With r2SCAN with HSE06 band edges, we obtain for interstitial Li in rutile HfO2 in P42/mnm (remark: further charges may be stable) a charge-state transition level (1+/0) referenced to the VBM of 5.30 eV and a charge-state transition level (1+/0) under the CBM of 0.34 eV.
With HSE06, we obtain for O$_{F}$ in monoclinic TeOF$_2$ in P2$_1$, No. 4 (site 2a at 0.3 0.08 0.17) a charge-state transition level (1+/1−) referenced to the VBM of 2.24 eV and a charge-state transition level (1+/1−) under the CBM of 3.45 eV.
With r2SCAN, we obtain for H$_{i}$ in fluorite calcium fluoride a charge-state transition level (1+/1−) referenced to the VBM of 4.86 eV.
With HSE06, we obtain for Ge$_{La}$-F$_{O}$ in hexagonal lanthanum oxide in P$\bar{3}$m1, No. 164 (remark: the host may rearrange around F_O–Ge_La(-2)) a charge-state transition level (0/2−) referenced to the VBM of 4.39 eV, a charge-state transition level (0/2−) under the CBM of 0.91 eV, a charge-state transition level (2−/4−) referenced to the VBM of 4.46 eV and a charge-state transition level (2−/4−) under the CBM of 0.84 eV.
Calculations on Ti$_{Zr}$-Ca$_{Zr}$ in monoclinic zirconia in P2$_1$/c, No. 14 with r2SCAN (remark: the host may rearrange around Ca_Zr–Ti_Zr(0)) yield a charge-state transition level (0/2−) referenced to the VBM of 0.60 eV.
With r2SCAN with HSE06 band edges, we obtain for H$_{i}$ in double perovskite DyBa$_2$SbO$_6$ (remark: 4f levels left out) a charge-state transition level (1+/1−) referenced to the VBM of 4.03 eV and a charge-state transition level (1+/1−) under the CBM of 1.60 eV.
Calculations on Nd on Ta's site in TaON in C2/m (site 4i at 0.1 0 0.21) with HSE06 (remark: further charges may be stable; 4f levels left out) yield a charge-state transition level (1+/0) referenced to the VBM of 1.01 eV, a charge-state transition level (1+/0) under the CBM of 2.36 eV, a charge-state transition level (0/2−) referenced to the VBM of 1.60 eV and a charge-state transition level (0/2−) under the CBM of 1.78 eV.
Calculations on Mg$_{Cu}$ in tetragonal HgCuAgSiS$_4$ in I$\bar{4}$, No. 82 with HSE06 yield a charge-state transition level (1+/0) referenced to the VBM of 1.45 eV and a charge-state transition level (1+/0) under the CBM of 0.01 eV.